Cd2HgS2Se (Cmc2_1) | a thermal average over PBEsol's bands (fitted to HSE06's) | n-type conductivity effective mass from HSE06 bands: 0.131 m₀